At the r2SCAN level, Sr2IrZn3 (Fmmm) shows a hull distance of 67 meV atom⁻¹, an atomization energy per atom of 2.79 eV per atom, a N(EF) of 0.60 per eV per atom, an unenhanced Sommerfeld coefficient γ of 8.52 mJ/(mol K²), a density of 6.51 g/cm^3 and an energy of formation including the spin-orbit interaction of -0.260 eV per atom.
At the r2SCAN level, HfFe4Ag (F-43m) shows a hull distance of 131 meV atom⁻¹, an atomization energy per atom of 4.65 eV per atom, a N(EF) of 0.32 per eV per atom, an unenhanced Sommerfeld coefficient γ of 4.56 mJ/(mol K²), a density of 10.01 g/cm^3 and an energy of formation including the spin-orbit interaction of -0.003 eV per atom.
According to r2SCAN, Zr3NbAl2 (P-3m1) has a hull distance of 28 meV atom⁻¹, an atomization energy per atom of 5.49 eV per atom, a N(EF) of 0.71 per eV per atom, an unenhanced Sommerfeld coefficient γ of 9.96 mJ/(mol K²) and a density of 5.92 g/cm^3.
At the r2SCAN level, Hf3Rh4Zn (P4/mmm) shows a hull distance of 58 meV atom⁻¹, an atomization energy per atom of 6.16 eV per atom, a N(EF) of 0.61 per eV per atom, an unenhanced Sommerfeld coefficient γ of 11.44 mJ/(mol K²), a density of 12.92 g/cm^3 and an energy of formation including the spin-orbit interaction of -0.872 eV per atom.
According to r2SCAN, VCrRuGa (F-43m) has a hull distance of 13 meV atom⁻¹, an atomization energy per atom of 4.66 eV per atom, a N(EF) of 0.56 per eV per atom, an unenhanced Sommerfeld coefficient γ of 5.32 mJ/(mol K²) and a density of 8.46 g/cm^3.
According to r2SCAN, SrRh3Ga2 (P6/mmm) has a hull distance of 0.0 meV atom⁻¹, an atomization energy per atom of 4.67 eV per atom, a N(EF) of 0.44 per eV per atom, an unenhanced Sommerfeld coefficient γ of 6.18 mJ/(mol K²) and a density of 8.40 g/cm^3.
According to r²SCAN+rVV10, Ba2Au2BiAs (P-6m2) has a hull distance of 34 meV atom⁻¹, an atomization energy per atom of 3.91 eV per atom, a N(EF) of 0.06 per eV per atom, an unenhanced Sommerfeld coefficient γ of 0.84 mJ/(mol K²), a density of 8.85 g/cm^3 and an energy of formation including the spin-orbit interaction of -0.952 eV per atom.
At the r2SCAN level, YNiC2 (Amm2) shows a hull distance of 0.0 meV atom⁻¹, an atomization energy per atom of 6.44 eV per atom, a N(EF) of 0.27 per eV per atom, an unenhanced Sommerfeld coefficient γ of 2.52 mJ/(mol K²) and a density of 5.88 g/cm^3.
According to r2SCAN, La7Rh4Pt (Cm) has a hull distance of 24 meV atom⁻¹, an atomization energy per atom of 5.35 eV per atom, a N(EF) of 0.67 per eV per atom, an unenhanced Sommerfeld coefficient γ of 19.0 mJ/(mol K²), a density of 7.75 g/cm^3 and an energy of formation including the spin-orbit interaction of -0.764 eV per atom.
According to r2SCAN, MgMnCu4Ga2 (P4/mmm) has a hull distance of 56 meV atom⁻¹, an atomization energy per atom of 3.41 eV per atom, a N(EF) of 0.25 per eV per atom, an unenhanced Sommerfeld coefficient γ of 4.64 mJ/(mol K²) and a density of 7.34 g/cm^3.
According to r2SCAN, La3GeSi (Pmmn) has a hull distance of 89 meV atom⁻¹, an atomization energy per atom of 4.79 eV per atom, a N(EF) of 0.70 per eV per atom, an unenhanced Sommerfeld coefficient γ of 8.25 mJ/(mol K²) and a density of 6.03 g/cm^3.
According to r2SCAN, MgGaAl2 (P4/mmm) has a hull distance of 86 meV atom⁻¹, an atomization energy per atom of 2.94 eV per atom, a N(EF) of 0.31 per eV per atom, an unenhanced Sommerfeld coefficient γ of 2.96 mJ/(mol K²) and a density of 3.57 g/cm^3.
At the r2SCAN level, Mg3CrRh4 (P4/mmm) shows a hull distance of 6 meV atom⁻¹, an atomization energy per atom of 4.21 eV per atom, a N(EF) of 0.43 per eV per atom, an unenhanced Sommerfeld coefficient γ of 8.08 mJ/(mol K²) and a density of 7.76 g/cm^3.
According to r²SCAN+rVV10, La6Ge2AsS3 (C2/m) has a hull distance of 17 meV atom⁻¹, an atomization energy per atom of 5.70 eV per atom, a N(EF) of 0.22 per eV per atom, an unenhanced Sommerfeld coefficient γ of 6.1 mJ/(mol K²) and a density of 5.69 g/cm^3.
At the r²SCAN+rVV10 level, TlCuMnTe2Se (P2_1/m) shows a hull distance of 44 meV atom⁻¹, an atomization energy per atom of 3.33 eV per atom, a N(EF) of 0.37 per eV per atom, an unenhanced Sommerfeld coefficient γ of 5.28 mJ/(mol K²), a density of 7.29 g/cm^3 and an energy of formation including the spin-orbit interaction of -0.370 eV per atom.
At the r2SCAN level, Hf2Nb3P2 (C2/m) shows a hull distance of 100 meV atom⁻¹, an atomization energy per atom of 6.41 eV per atom, a N(EF) of 0.45 per eV per atom, an unenhanced Sommerfeld coefficient γ of 7.35 mJ/(mol K²), a density of 9.54 g/cm^3 and an energy of formation including the spin-orbit interaction of -0.869 eV per atom.